First-principles data

Er2NdLi3Se6 (space group #12) | DFT-r2SCAN (remark: 4f levels left out) | energy above hull 4 meV/atom | density 5.75 g/cm³
Ru3Co (space group #187) | DFT-r2SCAN | bulk modulus 291 GPa
C2H4O6P2Sn2 (space group #14) | r2SCAN+rVV10 | field gradient Vzz (Sn) -24.9 ×10²¹ V/m² | field gradient's asymmetry (Sn) 0.20 | field gradient Vzz (C) 0.90 ×10²¹ V/m² | field gradient's asymmetry (C) 0.40 | field gradient Vzz (P) -2.61 ×10²¹ V/m² | field gradient's asymmetry (P) 0.23
PuCdKBr6 (space group #163) | r2SCAN+U | site moments (Pu) 4.81 μB